Calculated properties

crystal  symmetry  system  functional  remark  result
orthorhombic ScTa$_{2}$Ru  Immm  -  PET-OMat-S (machine-learned potential)  without LO-TO splitting  highest zone-center phonon 257 cm⁻¹
orthorhombic Cs$_{2}$HfBi$_{2}$  Ibam  -  r²SCAN+rVV10  -  volume 47.7 Å³ per atom
rhombohedral Sr$_{6}$YRh(BO$_{3}$)$_{6}$  R-3  600 K  r2SCAN  -  frequency below which heat is carried (50%) 53 cm-1; frequency below which heat is carried (90%) 150 cm-1
hexagonal RbAuTe  P6$_{3}$/mmc  -  r²SCAN+rVV10  -  absorption of a small sphere in water (400 to 700 nm) 6.1 μm²/μm³; absorption of a small sphere in water (700 to 1350 nm) 4.9 μm²/μm³
orthorhombic Na$_{4}$Cr$_{2}$O$_{8}$·3H$_{2}$O  Fdd2  -  r2SCAN  -  gap slope with pressure -6.0 meV/GPa; calculated gap slope with log volume 0.21 eV; calculated least direct gap slope with log volume 0.05 eV; hydrostatic bulk modulus 34.3 GPa
trigonal BaY$_{2}$Se$_{3}$  P-3m1  -  r²SCAN+rVV10  -  shear modulus 36.0 GPa; Young's modulus 91.8 GPa; Poisson ratio 0.28; density 5.69 g/cm³; hydrostatic bulk modulus 67.9 GPa; universal anisotropy index 2.2
rhombohedral CdIn$_{4}$Sb$_{4}$S  R3m  -  r²SCAN+rVV10  -  calculated band gap 0.00 eV
NaCl-type praseodymium monobismuthide  -  p-type carriers  r²SCAN + SOC  The undoped crystal's own electrons and holes change the coefficient by 10 μV/K or more up to 10²⁰ per cm³ at 300 K, up to 10²¹ at 600 K and up to 10²¹ at 900 K, and the second set's often at heavier doping and lower temperature too. Those values, of which some even have their sign reversed, hang on the overlap, and on giving electrons and holes the same relaxation time. r2SCAN can close a real gap. In the DFT code and without spin-orbit coupling, HSE06 gives these bands no gap  Seebeck coefficient at 600 K (doping 1e+18 per cm³) -23 μV/K; Seebeck coefficient at 600 K (doping 1e+19 per cm³) -23 μV/K; Seebeck coefficient at 600 K (doping 1e+20 per cm³) -21 μV/K; Seebeck coefficient at 600 K (doping 1e+21 per cm³) 21 μV/K